First-principles data

With r2SCAN+rVV10, we obtain for Na2Hf3Pd5 in P4mm a cell volume of 194.4 Å³ and a number of atoms in the cell of 10.